First-principles data

According to r2SCAN, Al₃Na₄Ge₃O₁₂I sodalite (T = 600 K) has a lattice thermal conductivity of 1.5 W/(m K), an isotopically pure lattice thermal conductivity of 1.5 W/(m K), a lattice thermal conductivity in 100 nm grains of 1.3 W/(m K), a lattice thermal diffusivity of 0.68 mm²/s, an isochoric heat capacity of 2.23 MJ/(m³ K) and a heat capacity weighted anharmonic linewidth percent of frequency of 5.9.